First-principles data

When Ba₂AlAsO₆ [Fm3̄m] is calculated with rSCAN, the mean electron effective mass is 0.21 electron masses.
We ran r2SCAN+U on Sr3Fe2O4Cl2 [I4/mmm] and found that its mean electron effective mass is 3.10 electron masses.
When FeV(P₂O₇)₂ [P1] is calculated with r2SCAN+U, the mean electron effective mass is 3.60 electron masses.
We ran r2SCAN+rVV10 on C₆H₁₂PN₃S [R3m] and found that its mean electron effective mass is 1.00 electron masses.
We ran r2SCAN on SrBi(BF4)F6 [P21/c] and found that its mean electron effective mass is 2.10 electron masses.
When Li₃AsO₄·8H₂O [P1] is calculated with r2SCAN+rVV10, the mean electron effective mass is 0.58 electron masses.
We ran SOGGA on magnesium cadmium telluride (MgCdTe₂) [Cm] and found that its mean electron effective mass is 0.12 electron masses.
We ran r2SCAN+rVV10 on C₃H₇N₁₁O₂ [Cc] and found that its mean electron effective mass is 14.00 electron masses.